DFT results

r2SCAN run on AlZn₂CuS₄ (space group No. 82) finished: cell volume V (16 atoms) = 303.2 Å³
HSE06 run on WCrO₄ (space group No. 12) finished: cell volume V = 249.4 Å³, number of formula units Z = 4
MACE-MPA-0 (machine-learned potential) run on AlTiO₃ (space group No. 161) finished: cell volume V (hexagonal axes, 30 atoms) = 288.6 Å³
PBEsol run on Al₃YO₆ (space group No. 146) finished: cell volume V (hexagonal axes) = 288.2 Å³, number of formula units Z = 3
r2SCAN run on perovskite strontium stannate (space group No. 62) finished: cell volume V (20 atoms) = 265.2 Å³
LDA run on magnesium germanium phosphide (MgGeP₂) (space group No. 122) finished: cell volume V = 343.7 Å³, number of atoms in the cell = 16
GFN1-xTB (tight binding) run on platinum (Pt) (space group No. 225) finished: cell volume V = 69.21 Å³, number of atoms in the cell = 4
r2SCAN+rVV10 run on HeAs₂O₃ (space group No. 227) finished: cell volume V (96 atoms) = 1399 Å³, volume per atom = 14.57 Å³
r2SCAN run on Ti2Ta3Mo4 (space group I4/mmm) finished: cell volume V = 295.9 Å³, number of formula units Z = 2
PBEsol run on ZnMg₂O₃ (space group No. 164) finished: cell volume V (12 atoms) = 133.6 Å³
PBEsol run on NiCuLaGe₂ (space group No. 119) finished: cell volume V = 172.1 Å³, number of atoms in the cell = 10
MACE-MPA-0 (machine-learned potential) run on Ga₃AlNi₄Ca₂ (space group No. 21) finished: cell volume V (20 atoms) = 340.1 Å³
PBEsol run on Ge₄SeTe₃ (space group No. 8) finished: cell volume V (16 atoms) = 400.2 Å³
vdW-DF-C09 run on orthorhombic calcium chloride (space group No. 58) finished: cell volume V (6 atoms) = 160.2 Å³
MACE-MPA-0 (machine-learned potential) run on Zn₅MgO₆ (space group No. 146) finished: cell volume V (hexagonal axes) = 445.0 Å³, number of atoms in the cell = 36
PBEsol run on NiCoCeLaN (space group No. 74) finished: cell volume V = 351.1 Å³, number of atoms in the cell = 20